When B₂MoO₆Y in R3̄ is calculated with r2SCAN meta-GGA, the volume of the unit cell (hexagonal axes) is 328.5 Å³ and the number of formula units Z is 3.